First-principles data

When BiRuIrTeSe₂ in No. 7 is calculated with optB86b-vdW, the total spin moment is 0.00 μB per formula unit.
When CaPdPb in No. 62 is calculated with PBE, the total spin moment is 0.00 μB per formula unit.
When V₂S₂SeTe in No. 156 is calculated with PBE (remark: another spin order may be lower), the total spin moment is 1.72 μB per formula unit.
We ran r2SCAN on Mo₅N₄ in No. 162 and found that its total spin moment is 0.00 μB per formula unit.
When V₂MoTc₂Cl₁₅ in No. 5 is calculated with r2SCAN+rVV10, the total spin moment is 0.04 μB per formula unit.
We ran PBE on MnPbO3 in R3c (remark: not the ground state) and found that its total spin moment is 3.01 μB per formula unit.
When Co₄AlInGaGe in No. 25 is calculated with r2SCAN+rVV10 (remark: another spin order may be lower), the total spin moment is 2.37 μB per formula unit.
When HfGeSe₃ in No. 148 is calculated with r2SCAN+rVV10, the total spin moment is 0.00 μB per formula unit.
When VSnS₃Se in No. 156 is calculated with HSE06+D3(BJ) (remark: another spin order may be lower), the total spin moment is 1.22 μB per formula unit.
When Sr₅Si₃ in No. 140 is calculated with r2SCAN, the total spin moment is 0.00 μB per formula unit.
We ran HSE06 on Al₅As₃Se₂S in No. 25 and found that its total spin moment is 0.00 μB per formula unit.
We ran r2SCAN on CaAl₂GeO₆ in No. 2 and found that its total spin moment is 0.00 μB per formula unit.
We ran r2SCAN on AcOsGe3 in Pm-3n and found that its total spin moment is 0.00 μB per formula unit.
We ran r2SCAN on BaGd2O4 in Pnma and found that its total spin moment is 0.00 μB per formula unit.
When CHF in No. 38 is calculated with r2SCAN+D4, the total spin moment is 0.00 μB per formula unit.
We ran r2SCAN on Rh₂FeSn in No. 225 and found that its total spin moment is 0.00 μB per formula unit.
When Ca₄Ga in No. 57 is calculated with r2SCAN (remark: the magnetic order is undecided), the total spin moment is 0.78 μB per formula unit.
When Cd₆InO₈ in No. 225 is calculated with r2SCAN (remark: the magnetic order is undecided), the total spin moment is 0.00 μB per formula unit.
When Ca₇CuNi₁₂O₃₂ in No. 8 is calculated with r2SCAN+U (remark: the magnetic order is undecided), the total spin moment is 1.00 μB per formula unit.
We ran HSE06 on Co₂Ga₂S₅ in No. 194 (remark: another spin order may be lower) and found that its total spin moment is 2.00 μB per formula unit.
When MgMnAsO₆ in No. 163 is calculated with r2SCAN+U, the total spin moment is 2.00 μB per formula unit.
We ran r2SCAN on AcHO in No. 129 and found that its total spin moment is 0.00 μB per formula unit.
We ran r2SCAN on Bi₄Re₂O₁₃ in No. 4 and found that its total spin moment is 0.00 μB per formula unit.
We ran HSE06+D3(BJ) on DySBr in No. 59 (remark: other calculations of this phase find no net moment) and found that its total spin moment is 5.00 μB per formula unit.